First-principles data

Within DFT-r2SCAN, AlGaCuPN4 (space group I-4) is found to have a unit cell volume (16 atoms) of 163.0 Å³ and a volume per atom of 10.19 Å³.